First-principles data

We ran r2SCAN on Sr2CaWO6 (I4/m) and found that its cell volume V (Z = 2) is 276.6 Å³.